Calculated properties

Compound, Symmetry, Theory, Remark, Energy of mixing from CoSi2 and RhSi2 in the Fm-3m structure [meV/atom]
CoRh₃Si₈, Pm3̄m, r2SCAN+rVV10, doubtful: it includes the strain energy of another functional's geometry, -4.207